Sr(OH)I (Pnma), electrons by r2SCAN+SOC → Seebeck coefficient at 900 K (doping 1e+18 per cm³) -502 μV/K, Seebeck coefficient at 900 K (doping 1e+19 per cm³) -307 μV/K, Seebeck coefficient at 900 K (doping 1e+20 per cm³) -144 μV/K
Sc-Ta-Nb compound ScTa5Nb3 (No. 44) by PET-OMAD-S (machine-learned potential) → bulk modulus 137 GPa